First-principles data

compound; symmetry; functional; remark; Ag2O3–Ag2S3 mixing energy (Fdd2 endmembers as reference) [meV per atom]
triclinic Ag4S3O3; P1; AM05; doubtful: it includes the strain energy of another functional's geometry; 30.18